Calculated properties

crystal  symmetry  functional  result
A15 SnNb₃  -  r2SCAN  cell volume (8 atoms) 149.3 Å³
GaBPAs  R3m  BEEF-vdW  unit cell volume (hexagonal axes) 210.0 Å³; number of formula units Z 3